Simulation summary

Crystal & Symmetry & Method & Result \\
\hline
monoclinic YHfZr2P4 & P2/m & r²SCAN & interband part of Im ε(ω) at a photon energy of 3 eV 10; interband part of Im ε(ω) at a photon energy of 5 eV 9.9 \\
V6Mo5Ru & Immm & r²SCAN & interband part of Im ε(ω) at a photon energy of 0.5 eV 68; interband part of Im ε(ω) at a photon energy of 0.75 eV 44; interband part of Im ε(ω) at a photon energy of 1 eV 40; interband part of Im ε(ω) at a photon energy of 1.25 eV 37; interband part of Im ε(ω) at a photon energy of 1.5 eV 32; interband part of Im ε(ω) at a photon energy of 2 eV 31 \\
ε-NbN & - & r²SCAN & interband part of Im ε(ω) at a photon energy of 3 eV 7.9; interband part of Im ε(ω) at a photon energy of 5 eV 5.0 \\
hexagonal La3RhIn3Pb2 & P-62m & r²SCAN & interband part of Im ε(ω) at a photon energy of 3 eV 19; interband part of Im ε(ω) at a photon energy of 5 eV 8.4 \\
monoclinic LaCu9Zn3 & C2/m & r²SCAN & interband part of Im ε(ω) at a photon energy of 0.5 eV 119; interband part of Im ε(ω) at a photon energy of 0.75 eV 79; interband part of Im ε(ω) at a photon energy of 1 eV 52; interband part of Im ε(ω) at a photon energy of 1.25 eV 31; interband part of Im ε(ω) at a photon energy of 1.5 eV 24; interband part of Im ε(ω) at a photon energy of 2 eV 12 \\
hexagonal Zr3CoGa5 & P-62m & r²SCAN & interband part of Im ε(ω) at a photon energy of 0.5 eV 26; interband part of Im ε(ω) at a photon energy of 0.75 eV 16; interband part of Im ε(ω) at a photon energy of 1 eV 17; interband part of Im ε(ω) at a photon energy of 1.25 eV 22; interband part of Im ε(ω) at a photon energy of 1.5 eV 25; interband part of Im ε(ω) at a photon energy of 2 eV 28 \\
rhombohedral SrAg9Bi2 & R-3m & r²SCAN & interband part of Im ε(ω) at a photon energy of 0.5 eV 77; interband part of Im ε(ω) at a photon energy of 0.75 eV 48; interband part of Im ε(ω) at a photon energy of 1 eV 36; interband part of Im ε(ω) at a photon energy of 1.25 eV 37; interband part of Im ε(ω) at a photon energy of 1.5 eV 32; interband part of Im ε(ω) at a photon energy of 2 eV 15 \\
Ba2Ir2Ga & C2/c & r²SCAN & interband part of Im ε(ω) at a photon energy of 0.5 eV 18; interband part of Im ε(ω) at a photon energy of 0.75 eV 22; interband part of Im ε(ω) at a photon energy of 1 eV 18; interband part of Im ε(ω) at a photon energy of 1.25 eV 18; interband part of Im ε(ω) at a photon energy of 1.5 eV 18; interband part of Im ε(ω) at a photon energy of 2 eV 17 \\
SrPd5Bi2 & Immm & r²SCAN & interband part of Im ε(ω) at a photon energy of 0.5 eV 65; interband part of Im ε(ω) at a photon energy of 0.75 eV 40; interband part of Im ε(ω) at a photon energy of 1 eV 30; interband part of Im ε(ω) at a photon energy of 1.25 eV 25; interband part of Im ε(ω) at a photon energy of 1.5 eV 22; interband part of Im ε(ω) at a photon energy of 2 eV 15 \\
monoclinic La6Ge2Se3S & C2/m & r2SCAN+rVV10 & interband part of Im ε(ω) at a photon energy of 3 eV 6.2; interband part of Im ε(ω) at a photon energy of 5 eV 7.4 \\
Sr3AlV2O9 & P-3m1 & r2SCAN+U & interband part of Im ε(ω) at a photon energy of 0.5 eV 2.9; interband part of Im ε(ω) at a photon energy of 0.75 eV 4.4; interband part of Im ε(ω) at a photon energy of 1 eV 1.4; interband part of Im ε(ω) at a photon energy of 1.25 eV 0.22; interband part of Im ε(ω) at a photon energy of 1.5 eV 0.01; interband part of Im ε(ω) at a photon energy of 2 eV 0.11 \\
orthorhombic Ho3Pt2Ga9 & Immm & r²SCAN & interband part of Im ε(ω) at a photon energy of 0.5 eV 34; interband part of Im ε(ω) at a photon energy of 0.75 eV 28; interband part of Im ε(ω) at a photon energy of 1 eV 33; interband part of Im ε(ω) at a photon energy of 1.25 eV 32; interband part of Im ε(ω) at a photon energy of 1.5 eV 29; interband part of Im ε(ω) at a photon energy of 2 eV 24 \\
tetragonal Ni5SbAs & P4/mmm & r²SCAN & interband part of Im ε(ω) at a photon energy of 3 eV 11; interband part of Im ε(ω) at a photon energy of 5 eV 7.4 \\
monoclinic Sr4Mg3Pd2 & C2/m & r²SCAN & interband part of Im ε(ω) at a photon energy of 0.5 eV 71; interband part of Im ε(ω) at a photon energy of 0.75 eV 47; interband part of Im ε(ω) at a photon energy of 1 eV 27; interband part of Im ε(ω) at a photon energy of 1.25 eV 22; interband part of Im ε(ω) at a photon energy of 1.5 eV 13; interband part of Im ε(ω) at a photon energy of 2 eV 7.6 \\
tetragonal Ca2Au4ZnSn3 & P-4m2 & r²SCAN & interband part of Im ε(ω) at a photon energy of 0.5 eV 67; interband part of Im ε(ω) at a photon energy of 0.75 eV 39; interband part of Im ε(ω) at a photon energy of 1 eV 19; interband part of Im ε(ω) at a photon energy of 1.25 eV 17; interband part of Im ε(ω) at a photon energy of 1.5 eV 16; interband part of Im ε(ω) at a photon energy of 2 eV 15 \\
cubic Zr6PdZn & Pm-3 & r²SCAN & interband part of Im ε(ω) at a photon energy of 0.5 eV 75; interband part of Im ε(ω) at a photon energy of 0.75 eV 51; interband part of Im ε(ω) at a photon energy of 1 eV 46; interband part of Im ε(ω) at a photon energy of 1.25 eV 43; interband part of Im ε(ω) at a photon energy of 1.5 eV 43; interband part of Im ε(ω) at a photon energy of 2 eV 25 \\